Computed values

compound	symmetry	functional	result
Sr2FeTaO6	No. 14	r2SCAN+U	principal component of the electric field gradient at the tantalum site 1.70 ×10²¹ V/m²; EFG asymmetry parameter η at the Ta site 0.59; absolute value of the nuclear quadrupole coupling constant of tantalum 131 MHz; frequency of the uppermost Ta NQR line 27.0 MHz
Ba2BiBr	No. 166	r2SCAN+rVV10	principal component of the electric field gradient at the barium site 5.43 ×10²¹ V/m²; EFG asymmetry parameter η at the Ba site 0.00; absolute value of the nuclear quadrupole coupling constant of barium 31.0 MHz; frequency of the uppermost Ba NQR line 15.5 MHz; principal component of the electric field gradient at the bismuth site 14.3 ×10²¹ V/m²; EFG asymmetry parameter η at the Bi site 0.00
Mg2Pt4In3	No. 64	r²SCAN	principal component of the electric field gradient at the magnesium site -2.24 ×10²¹ V/m²; EFG asymmetry parameter η at the Mg site 0.98; absolute value of the nuclear quadrupole coupling constant of magnesium 10.8 MHz; frequency of the uppermost Mg NQR line 2.86 MHz
Ta4VGe3	I4/mcm	r²SCAN	principal component of the electric field gradient at the tantalum site 6.54 ×10²¹ V/m²; EFG asymmetry parameter η at the Ta site 0.57; absolute value of the nuclear quadrupole coupling constant of tantalum 501 MHz; frequency of the uppermost Ta NQR line 104 MHz; principal component of the electric field gradient at the vanadium site -5.05 ×10²¹ V/m²; EFG asymmetry parameter η at the V site 0.00
BaMnUO6	No. 149	r2SCAN+U	principal component of the electric field gradient at the barium site -11.3 ×10²¹ V/m²; EFG asymmetry parameter η at the Ba site 0.00; absolute value of the nuclear quadrupole coupling constant of barium 64.7 MHz; frequency of the uppermost Ba NQR line 32.3 MHz; principal component of the electric field gradient at the manganese site -0.57 ×10²¹ V/m²; EFG asymmetry parameter η at the Mn site 0.00
TiTa2O6	No. 136	r2SCAN+U	principal component of the electric field gradient at the titanium site -4.97 ×10²¹ V/m²; EFG asymmetry parameter η at the Ti site 0.35; absolute value of the nuclear quadrupole coupling constant of titanium 29.7 MHz; frequency of the uppermost Ti NQR line 6.27 MHz; principal component of the electric field gradient at the tantalum site 2.86 ×10²¹ V/m²; EFG asymmetry parameter η at the Ta site 0.77
K2PtI6	No. 128	r2SCAN+rVV10	principal component of the electric field gradient at the potassium site 0.94 ×10²¹ V/m²; EFG asymmetry parameter η at the K site 0.19; absolute value of the nuclear quadrupole coupling constant of potassium 1.37 MHz; frequency of the uppermost K NQR line 0.688 MHz
SrZnSbH	No. 129	r²SCAN	principal component of the electric field gradient at the hydrogen site -0.08 ×10²¹ V/m²; EFG asymmetry parameter η at the H site 0.00; absolute value of the nuclear quadrupole coupling constant of hydrogen 0.0052 MHz; frequency of the uppermost H NQR line 0.0039 MHz
C30H48O	No. 1	r2SCAN+rVV10	principal component of the electric field gradient at the oxygen site -18.6 ×10²¹ V/m²; EFG asymmetry parameter η at the O site 0.37; absolute value of the nuclear quadrupole coupling constant of oxygen 11.5 MHz; frequency of the uppermost O NQR line 3.36 MHz
Cs3CaNp3S8	R-3m	r2SCAN+rVV10	principal component of the electric field gradient at the cesium site -13.5 ×10²¹ V/m²; EFG asymmetry parameter η at the Cs site 0.70; absolute value of the nuclear quadrupole coupling constant of cesium 1.12 MHz; frequency of the uppermost Cs NQR line 0.228 MHz; principal component of the electric field gradient at the calcium site 1.24 ×10²¹ V/m²; EFG asymmetry parameter η at the Ca site 0.00
Ca5PdAu2	Pbam	r²SCAN	principal component of the electric field gradient at the palladium site -7.25 ×10²¹ V/m²; EFG asymmetry parameter η at the Pd site 0.51; absolute value of the nuclear quadrupole coupling constant of palladium 116 MHz; frequency of the uppermost Pd NQR line 33.2 MHz
LaPtBi	No. 186	r2SCAN+rVV10	principal component of the electric field gradient at the lanthanum site 2.24 ×10²¹ V/m²; EFG asymmetry parameter η at the La site 0.00; absolute value of the nuclear quadrupole coupling constant of lanthanum 11.1 MHz; frequency of the uppermost La NQR line 2.39 MHz; principal component of the electric field gradient at the bismuth site -8.36 ×10²¹ V/m²; EFG asymmetry parameter η at the Bi site 0.00